At the r2SCAN+rVV10 level, K2CuVSe4 in Fddd shows a Cu quadrupolar coupling magnitude of 6.56 MHz, a position of the highest-frequency peak in the copper NQR spectrum of 3.42 MHz, a main component V$_{zz}$ of the EFG tensor at V of 1.09 ×10²¹ V/m², a V quadrupolar asymmetry parameter η$_{Q}$ of 0.30, a V quadrupolar coupling magnitude of 1.37 MHz and a position of the highest-frequency peak in the vanadium NQR spectrum of 0.291 MHz.
According to r2SCAN+rVV10, a P6$_{3}$/mmc C(0001)/R$\bar{3}$m RbDyS$_{2}$(10$\bar{1}$4) junction (remark: this method failed a lab check: work of separation) has an ideal work of separation of 0.30 J/m².